Within r2SCAN, 64HfO2–36SrO glass (mol%) (remark: a learned potential made the glass) is found to have a dielectric constant κ (static) of 15.847.
orthorhombic WO2F2 (tungsten difluoride dioxide) (Pmc21, #26) was studied in r2SCAN, where its NLO coefficient d_powder equals 5.34 pm/V, its d_max for E(2ω) ∥ E(ω) equals 12.4 pm/V and its Miller's rule coefficient Δ equals 1.217 pm/V.
orthorhombic ZrMn2CP (Cmcm, #63) was studied in r2SCAN, where its largest local spin moment inside an integration sphere equals 2.02 Bohr magnetons and its min E(other magnetic orders) − min E(altermagnetic orders) equals -49 meV per magnetic atom.
rhombohedral Cs3Sm3PuS8 (R-3m, #166) was studied in r2SCAN+rVV10 (remark: 4f levels left out), where its energy above the convex hull equals 14 meV/atom, its mass density equals 4.74 g/cc and its net magnetisation without the 4f contribution equals 4 μB per formula unit.
Within r2SCAN with HSE06 band edges, a fluorine atom occupying an oxygen lattice site (F_{O}) in tetragonal LaNbO4 (lanthanum niobate) (I41/a, #88) is found to have a (+1/0) donor level above the valence band of 4.28 eV and a (+1/0) donor level below the conduction band of 1.49 eV.
rhombohedral CaZrN2 (R-3m, #166) (at 1.5 GPa) was studied in PBEsol, where its atomic volume equals 12.9 Å^3/atom.
triclinic Ge3PO4F3 (P1, #1) was studied in PBEsol, where its hole effective mass (harmonic mean over directions) equals 2.038 m_e.
monoclinic HfNb6Mo2 (C2/m, #12) was studied in r2SCAN, where its mean net atomic charge of Hf from Bader analysis equals 0.95 e, its mean net atomic charge of Nb from Bader analysis equals 0.13 e and its mean net atomic charge of Mo from Bader analysis equals -0.86 e.
Within r2SCAN+U, tetragonal CsRbNpO4 (I4mm, #107) is found to have an energy above the convex hull of 5 meV/atom and a mass density of 6.25 g/cc.
Within r2SCAN+rVV10, monoclinic Sr2Pd (C2/m, #12) is found to have an E_exf per unit area of 47.7 meV/Å^2, a per-atom exfoliation energy of 244 meV/atom, a N(EF) of the monolayer of 0.51 per eV per atom, a work function W of the 2D sheet of 2.73 eV and a net magnetisation M of the isolated layer of 0.24 μB per formula unit.
The tellurium vacancy (V_{Te}) in monoclinic Ag2CdGeTe3Se (Cm, #8) (site 4b at 0.12 0.23 0.73, in the growth that favours it most) was studied in r2SCAN+rVV10 with HSE06 band edges (remark: further charges may be stable), where its formation energy (EF = Eg/2) equals 1.60 eV.
Within HSE06, monoclinic Li2MnRhO6 (C2, #5) is found to have a computed band gap of 1.35 eV.
monoclinic Eu4B4O11F2 (C2/c, #15) was studied in r2SCAN, where its C46 equals -4.4 GPa.
tetragonal Zr12TiIn3 (P4/mmm, #123) was studied in r2SCAN, where its heat of formation equals -0.20 eV atom⁻¹.
rhombohedral ZnMn4O8 (R-3m, #166) was studied in r2SCAN+U, where its mean net atomic charge of Zn from Bader analysis equals 1.41 e, its mean net atomic charge of Mn from Bader analysis equals 1.87 e and its mean net atomic charge of O from Bader analysis equals -1.11 e.
Within r2SCAN+rVV10 with HSE06 band edges, an aluminum atom occupying a tellurium lattice site (Al_{Te}) in monoclinic PtTeSe4 (C2/m, #12) (in the growth that favours it most) (remark: Its formation energy is below zero at every Fermi level, so either the crystal takes up this defect in bulk, or a competing phase that would limit it isn't listed) is found to have a formation energy (EF = Eg/2) of -0.41 eV.
Within r2SCAN+rVV10, monoclinic NaBaSbS3 (P21/c, #14) is found to have a shear modulus of elasticity of 17.8 GPa, an elastic modulus (E) of 45.4 GPa, a lateral contraction ratio ν of 0.28, a mass density of 3.88 g/cc, a bulk modulus of 33.9 GPa and an AU of 0.30.
orthorhombic Cd2SiO4 (cadmium orthosilicate) (Fddd, #70) was studied in PBE, where its C33 equals 248 GPa, its C44 equals 22.5 GPa and its C66 equals 35.3 GPa.
Within r2SCAN+rVV10, the Im-3m Ta(110)/F-43m InSb(110) interface is found to have a shortest distance across the interface of 2.79 Å and a dipole-induced potential shift at the interface of 0.971 eV.
Within r2SCAN with spin–orbit coupling, monoclinic BiInS (C2/m, #12) (remark: The undoped crystal's own electrons and holes change the coefficient by 10 μV/K or more up to 10¹⁹ per cm³ at 600 K and up to 10¹⁹ at 900 K, and the second set's often at heavier doping and lower temperature too. Those values hang on the gap, and on giving electrons and holes the same relaxation time. r2SCAN usually makes a gap too narrow. HSE06 gives these bands a gap of 0.41 eV) is found to have an equilibrium electron-hole pair density of the undoped crystal at room temperature of 1.8e+16 cm^-3, an equilibrium electron-hole pair density of the undoped crystal at 600 K of 1.3e+18 cm^-3 and an equilibrium electron-hole pair density of the undoped crystal at 900 K of 7.2e+18 cm^-3.
single-layer SnS/1T-TaS2 was studied in r2SCAN+rVV10, where its energy per unit area to separate the interface into unrelaxed slabs equals 0.388 J/m^2, its sheet-to-surface distance equals 2.98 Å and its work function Φ of the contact equals 5.19 eV.
Within HSE06, the (101) surface of tetragonal Ta4RhCo (P4/mcc, #124) (7.8 Å film) is found to have an average DOS within approximately ±0.2 eV of the Fermi level of 0.674 states/eV per atom.
Within r2SCAN+rVV10, triclinic C6H5K2NaO7 (sodium dipotassium citrate) (P-1, #2) is found to have an electron effective mass mn* (density of states) of 2.3 m_e, an effective density of states for electrons at room temperature of 8.6e+19 cm^-3, an energy separation between the two lowest conduction bands of 0.12 eV, a valence-band hole effective mass of 7.3 m_e, a hole DOS mass mdh of 7.0 m_e and a NV (300 K) of 4.6e+20 cm^-3.
monoclinic Ba6Bi2PS (P21/c, #14) was studied in r2SCAN+rVV10, where its net spin magnetisation including spin-orbit coupling equals 0.96 μB per formula unit.